Calculated properties

tetragonal NiRb<sub>2</sub>F<sub>5</sub> (P4/mmm); PBEsol; density of states within about 0.4 eV of the Fermi energy: 0.215 states/eV per atom; spin polarization ratio near the Fermi energy: 8.02 %; largest on-site spin moment: 0.073 μ_B
filled skutterudite Os<sub>4</sub>LaAs<sub>12</sub>, at 9 GPa; LDA; density of states within about 0.4 eV of the Fermi energy: 0.518 states/eV per atom
cubic PdMoHf<sub>2</sub> (Fm-3m), V<sub>Pd</sub>[0] center, 32-atom cell; v2-sregTM; density of states within about 0.4 eV of the Fermi energy: 0.606 states/eV per atom
Mn4FeRu3Ni4Ga4 (P-43m); r2SCAN; density of states within about 0.4 eV of the Fermi energy: 0.515 states/eV per atom; spin polarization ratio near the Fermi energy: 62.24 %; largest on-site spin moment: 3.429 μ_B
monoclinic PtPd<sub>3</sub>Ge<sub>4</sub> (Pm); PBEsol; density of states within about 0.4 eV of the Fermi energy: 0.278 states/eV per atom; arithmetic mean of the Voigt and Reuss shear moduli: 57.78 GPa; aggregate Young's modulus Y (VRH): 153.6 GPa; maximum phonon frequency at Γ (simulation cell): 243.6 cm^-1; mixing enthalpy with respect to Pnma PtGe and Pnma PdGe: -7.655 meV/atom; Hill-averaged Poisson ratio: 0.329
CuAu I, Ag<sub>Au</sub> center, 12.5% Ag; PBEsol; density of states within about 0.4 eV of the Fermi energy: 0.286 states/eV per atom
La2PdPtGa2N2 (P21/m); PBEsol; density of states within about 0.4 eV of the Fermi energy: 0.344 states/eV per atom
Mo<sub>2</sub>Y<sub>2</sub>O<sub>7</sub> pyrochlore; HSE06; density of states within about 0.4 eV of the Fermi energy: 0.040 states/eV per atom; spin polarization ratio near the Fermi energy: 100 %; largest on-site spin moment: 1.298 μ_B
rhombohedral Ni<sub>3</sub>Co<sub>6</sub>NbTi<sub>2</sub> (R3m), +0.5% biaxial strain in the (11-20) plane; r2SCAN; density of states within about 0.4 eV of the Fermi energy: 0.948 states/eV per atom; energy relative to the unstrained structure: 0.799 meV/atom; average of the two in-plane principal stresses (tension taken as positive): 2.172 GPa
Pd3CuAgSb (Pmma), 2 + 2 superlattice; mBEEF; density of states within about 0.4 eV of the Fermi energy: 0.399 states/eV per atom
rhombohedral In<sub>6</sub>O (R-3m), F<sub>O</sub> center, 1 in 4; r2SCAN (remark: doubtful); density of states within about 0.4 eV of the Fermi energy: 0.382 states/eV per atom
orthorhombic Al<sub>2</sub>HgPt<sub>5</sub> (Cmmm); PBEsol; density of states within about 0.4 eV of the Fermi energy: 0.204 states/eV per atom
trigonal Pd<sub>3</sub>PtTe<sub>8</sub> (P-3m1); HSE06; density of states within about 0.4 eV of the Fermi energy: 0.359 states/eV per atom
cubic titanium(IV) telluride (Fd-3m); SCAN; density of states within about 0.4 eV of the Fermi energy: 0.442 states/eV per atom
monoclinic Ni<sub>5</sub>Pd<sub>5</sub>Co<sub>2</sub> (C2/m); r2SCAN; density of states within about 0.4 eV of the Fermi energy: 0.983 states/eV per atom; spin polarization ratio near the Fermi energy: -72.59 %; largest on-site spin moment: 2.148 μ_B
tetragonal CuAg<sub>3</sub> (P4/nmm); PBEsol; density of states within about 0.4 eV of the Fermi energy: 0.287 states/eV per atom